## MgCd2O3 (space group P-3m1), conduction electrons
r²SCAN + spin-orbit coupling results
Seebeck coefficient α for a doping density of 1e+18/cm³ at 900 K: -438 μV/K
Seebeck coefficient α for a doping density of 1e+19/cm³ at 900 K: -248 μV/K
Seebeck coefficient α for a doping density of 1e+20/cm³ at 900 K: -92 μV/K

## BaLaCuO3 (space group Cmcm), mobile holes (h⁺)
r²SCAN + spin-orbit coupling results
Seebeck coefficient α for a doping density of 1e+18/cm³ at 900 K: 846 μV/K
Seebeck coefficient α for a doping density of 1e+19/cm³ at 900 K: 648 μV/K
Seebeck coefficient α for a doping density of 1e+20/cm³ at 900 K: 449 μV/K
Seebeck coefficient α for a doping density of 1e+21/cm³ at 900 K: 251 μV/K

## Sn3(PO4)F3 (space group R3), conduction electrons
r²SCAN + spin-orbit coupling results
Seebeck coefficient α for a doping density of 1e+18/cm³ at 900 K: -793 μV/K
Seebeck coefficient α for a doping density of 1e+19/cm³ at 900 K: -595 μV/K
Seebeck coefficient α for a doping density of 1e+20/cm³ at 900 K: -396 μV/K
Seebeck coefficient α for a doping density of 1e+21/cm³ at 900 K: -198 μV/K

## Sr5SnSe6 (space group C2/m), holes
r²SCAN + spin-orbit coupling results
Seebeck coefficient α for a doping density of 1e+18/cm³ at 900 K: 750 μV/K
Seebeck coefficient α for a doping density of 1e+19/cm³ at 900 K: 552 μV/K
Seebeck coefficient α for a doping density of 1e+20/cm³ at 900 K: 353 μV/K
Seebeck coefficient α for a doping density of 1e+21/cm³ at 900 K: 145 μV/K

## Na3Ca2TaO6 (space group Fddd), mobile holes (h⁺)
HSE06 + spin-orbit coupling results
Seebeck coefficient α for a doping density of 1e+18/cm³ at 900 K: 868 μV/K
Seebeck coefficient α for a doping density of 1e+19/cm³ at 900 K: 670 μV/K
Seebeck coefficient α for a doping density of 1e+20/cm³ at 900 K: 472 μV/K
Seebeck coefficient α for a doping density of 1e+21/cm³ at 900 K: 274 μV/K

## HfNb3O6 (space group R-3), mobile holes (h⁺)
HSE06 + spin-orbit coupling results
Seebeck coefficient α for a doping density of 1e+18/cm³ at 900 K: 746 μV/K
Seebeck coefficient α for a doping density of 1e+19/cm³ at 900 K: 548 μV/K
Seebeck coefficient α for a doping density of 1e+20/cm³ at 900 K: 349 μV/K
Seebeck coefficient α for a doping density of 1e+21/cm³ at 900 K: 152 μV/K

## Cu2MgSe2 (space group R-3m), mobile holes (h⁺)
r²SCAN + spin-orbit coupling results
remark: The undoped crystal's own electrons and holes change the coefficient by 10 μV/K or more up to 10¹⁸ per cm³ at 600 K and up to 10¹⁹ at 900 K, and the second set's often at heavier doping and lower temperature too. Those values, of which some even have their sign reversed, hang on the gap, and on giving electrons and holes the same relaxation time. r2SCAN usually makes a gap too narrow. HSE06 gives these bands a gap of 1.27 eV
Seebeck coefficient α for a doping density of 1e+18/cm³ at 900 K: -61 μV/K
Seebeck coefficient α for a doping density of 1e+19/cm³ at 900 K: 552 μV/K
Seebeck coefficient α for a doping density of 1e+20/cm³ at 900 K: 398 μV/K
Seebeck coefficient α for a doping density of 1e+21/cm³ at 900 K: 209 μV/K

## ordered Sr0.5Ca1.5Si (space group Pmc21), mobile holes (h⁺)
HSE06 + spin-orbit coupling results
Seebeck coefficient α for a doping density of 1e+18/cm³ at 900 K: 202 μV/K
Seebeck coefficient α for a doping density of 1e+19/cm³ at 900 K: 446 μV/K
Seebeck coefficient α for a doping density of 1e+20/cm³ at 900 K: 265 μV/K
Seebeck coefficient α for a doping density of 1e+21/cm³ at 900 K: 113 μV/K

## alpha-germanium(II) telluride (space group R3m), conduction electrons
r²SCAN + spin-orbit coupling results
remark: The undoped crystal's own electrons and holes change the coefficient by 10 μV/K or more up to 10¹⁸ per cm³ at 600 K and up to 10¹⁹ at 900 K, and the second set's often at heavier doping and lower temperature too. Those values hang on the gap, and on giving electrons and holes the same relaxation time. r2SCAN usually makes a gap too narrow. HSE06 gives these bands a gap of 0.61 eV
Seebeck coefficient α for a doping density of 1e+18/cm³ at 900 K: -44 μV/K
Seebeck coefficient α for a doping density of 1e+19/cm³ at 900 K: -263 μV/K
Seebeck coefficient α for a doping density of 1e+20/cm³ at 900 K: -303 μV/K
Seebeck coefficient α for a doping density of 1e+21/cm³ at 900 K: -179 μV/K

## Nb2PdS6 (space group C2/m), mobile holes (h⁺)
HSE06 + spin-orbit coupling results
Seebeck coefficient α for a doping density of 1e+18/cm³ at 900 K: 2 μV/K
Seebeck coefficient α for a doping density of 1e+19/cm³ at 900 K: 6 μV/K
Seebeck coefficient α for a doping density of 1e+20/cm³ at 900 K: 44 μV/K
Seebeck coefficient α for a doping density of 1e+21/cm³ at 900 K: 36 μV/K

## YBiO3 (space group C2/m), conduction electrons
r²SCAN + spin-orbit coupling results
Seebeck coefficient α for a doping density of 1e+18/cm³ at 900 K: -696 μV/K
Seebeck coefficient α for a doping density of 1e+19/cm³ at 900 K: -498 μV/K
Seebeck coefficient α for a doping density of 1e+20/cm³ at 900 K: -303 μV/K
Seebeck coefficient α for a doping density of 1e+21/cm³ at 900 K: -132 μV/K

## CdGaSbS (space group R3m), mobile holes (h⁺)
HSE06 + spin-orbit coupling results
Seebeck coefficient α for a doping density of 1e+18/cm³ at 900 K: 441 μV/K
Seebeck coefficient α for a doping density of 1e+19/cm³ at 900 K: 318 μV/K
Seebeck coefficient α for a doping density of 1e+20/cm³ at 900 K: 151 μV/K